Computed values

We ran G0W0 from r2SCAN on Sr2La2MgTi3O12 [P1] and found that its G0W0 Fermi surface complexity factor for electrons is 3.5, its smallest principal electron effective mass (G₀W₀) is 0.57 mₑ, its assured G₀W₀ conduction-band complexity factor is 2.8 and its assured DOS mass m_d* for electrons from G₀W₀ is 1.85 mₑ.